{"compound": "cobalt manganese nitride CoMnN2", "space_group": "P-4m2, no. 115", "method": "PBEsol", "unit cell volume (Z = 1) [Å³]": 37.04, "volume per atom [Å³]": 9.260}
{"compound": "intermetallic Cu2Ag", "space_group": "Fd-3m, no. 227", "method": "rMS-RPBEl", "unit-cell volume (Z = 8) [Å³]": 325.6}
{"compound": "intermetallic TaNbW2", "space_group": "P2/m, no. 10", "method": "MACE-MPA-0 (machine-learned potential)", "volume of the conventional unit cell [Å³]": 68.00, "number of formula units Z": 1}
{"compound": "gold indium telluride AuInTe4", "space_group": "C2/m, no. 12", "method": "HSE06", "unit cell volume [Å³]": 371.3, "number of formula units Z": 2}
{"compound": "SrRuGe3", "space_group": "P63/mmc", "method": "MACE-MPA-0 (machine-learned potential)", "cell volume V (10 atoms) [Å³]": 201.0}
{"compound": "strontium lead hafnium oxide SrPbHf2O6", "space_group": "P4/mmm, no. 123", "method": "optB88-vdW", "unit-cell volume (10 atoms) [Å³]": 142.3}
{"compound": "nickel sulfide Ni3S2", "space_group": "Cmcm, no. 63", "method": "PBEsol", "cell volume [Å³]": 234.4, "number of formula units Z": 4}
{"compound": "CSi7", "space_group": "P-4m2, no. 115", "method": "GFN1-xTB (tight binding)", "unit cell volume (8 atoms) [Å³]": 150.5}
{"compound": "vanadium tantalum silicide VTa2Si2", "space_group": "P4/mbm, no. 127", "method": "PBEsol", "unit cell volume (Z = 2) [Å³]": 146.7}
{"compound": "intermetallic Y2ScPd3", "space_group": "P-3m1, no. 164", "method": "r2SCAN", "conventional cell volume (12 atoms) [Å³]": 243.5}
{"compound": "intermetallic LaPd2Ga", "space_group": "R-3m, no. 166", "method": "r2SCAN", "volume of the unit cell (hexagonal axes) [Å³]": 248.8, "number of formula units Z": 3}
{"compound": "scandium aluminum oxide Sc3AlO6", "space_group": "R3, no. 146", "method": "SevenNet-l3i5 (machine-learned potential)", "unit cell volume (hexagonal axes, Z = 3) [Å³]": 332.5, "volume per atom [Å³]": 11.08}